{"formula": "OsS2", "sg": "P4_2/mnm, No. 136", "xc": "SevenNet-l3i5 (machine-learned potential)", "volume of the conventional unit cell (6 atoms) [Å³]": 104.6}
{"formula": "RbInSe2", "sg": "C2/c, No. 15", "xc": "HSEsol", "unit cell volume (Z = 16) [Å³]": 2104}
{"formula": "ScAl2B6", "sg": "P6/mmm, No. 191", "xc": "rSCAN", "unit cell volume (9 atoms) [Å³]": 80.01}
{"formula": "rutile HfO2", "sg": "P42/mnm", "xc": "PET-OMAD-S+D3(BJ) (machine-learned potential)", "cell volume V [Å³]": 73.33, "number of atoms in the cell": 6, "volume per atom [Å³]": 12.22}
{"formula": "CaBN", "sg": "C2/m, No. 12", "xc": "r²SCAN", "cell volume [Å³]": 162.7, "number of formula units Z": 4}
{"formula": "NbP", "sg": "P63/mmc", "xc": "r²SCAN", "volume of the conventional unit cell (8 atoms) [Å³]": 129.8, "volume per atom [Å³]": 16.22}
{"formula": "ScCuSi", "sg": "Cmcm", "xc": "BEEF-vdW", "cell volume [Å³]": 192.7, "number of formula units Z": 4}
{"formula": "Mg3Zn2O5", "sg": "I4/mmm, No. 139", "xc": "MACE-MPA-0+D3(BJ) (machine-learned potential)", "unit cell volume [Å³]": 192.4, "number of formula units Z": 2, "volume per atom [Å³]": 9.618}
{"formula": "ErAgTe2", "sg": "P-42_1m, No. 113", "xc": "r²SCAN", "unit-cell volume [Å³]": 235.7, "number of formula units Z": 2, "volume per atom [Å³]": 29.47}
{"formula": "Rb2LiYCl6", "sg": "Fm-3m", "xc": "r²SCAN", "unit cell volume [Å³]": 1100, "number of atoms in the cell": 40}
{"formula": "Ta2VCo20B6", "sg": "Fm-3m, No. 225", "xc": "r²SCAN", "conventional cell volume (Z = 4) [Å³]": 1145, "volume per atom [Å³]": 9.870}
{"formula": "In3C2", "sg": "P-1, No. 2", "xc": "r²SCAN", "cell volume [Å³]": 1635, "number of formula units Z": 16}
{"formula": "LiSr4BiTe3", "sg": "Pbcm, No. 57", "xc": "r²SCAN+rVV10", "cell volume [Å³]": 1252, "number of formula units Z": 4, "volume per atom [Å³]": 34.78}
{"formula": "Ta5Sn", "sg": "Cmmm, No. 65", "xc": "GGA-PBEsol", "cell volume V (Z = 2) [Å³]": 217.0}
{"formula": "Pd16AlBi7", "sg": "P4/mmm, No. 123", "xc": "r²SCAN", "cell volume [Å³]": 435.4, "number of atoms in the cell": 24}
{"formula": "Al2PSb", "sg": "Pmc2_1, No. 26", "xc": "PET-OMat-S+D3(BJ) (machine-learned potential)", "conventional cell volume [Å³]": 194.2, "number of formula units Z": 2}
{"formula": "Ba2PdTeO6", "sg": "C2/m, No. 12", "xc": "r²SCAN", "unit cell volume (40 atoms) [Å³]": 598.8, "volume per atom [Å³]": 14.97}
{"formula": "Ti2RuNiAs2", "sg": "I-42d, No. 122", "xc": "MACE-MPA-0 (machine-learned potential)", "unit cell volume (24 atoms) [Å³]": 388.8, "volume per atom [Å³]": 16.20}
{"formula": "TaIrNi", "sg": "Imm2", "xc": "SevenNet-0 (machine-learned potential)", "remark": "doubtful: it relaxed to a cell whose proportions differ from the given one's by over 8%", "conventional cell volume [Å³]": 86.00, "number of formula units Z": 2}
{"formula": "Zn2TcO4", "sg": "C222_1, No. 20", "xc": "r²SCAN", "unit cell volume (Z = 8) [Å³]": 612.6}
{"formula": "Cu2InGaTe4", "sg": "Amm2, No. 38", "xc": "r²SCAN", "unit-cell volume [Å³]": 461.8, "number of formula units Z": 2}
{"formula": "Sc8AgGa2", "sg": "C2/m, No. 12", "xc": "GGA-PBEsol", "conventional cell volume [Å³]": 467.6, "number of formula units Z": 2}
{"formula": "ZrTi3Mn2", "sg": "P4/mmm, No. 123", "xc": "r²SCAN", "unit-cell volume [Å³]": 92.69, "number of formula units Z": 1}
{"formula": "Np3Ge5Si2", "sg": "Cmmm", "xc": "r²SCAN", "cell volume V (20 atoms) [Å³]": 402.4}